Crystal; Space group; Theory; Volume of the conventional unit cell (24 atoms) [Å³]
ReCr3O8; Cmmm; r2SCAN meta-GGA; 240.5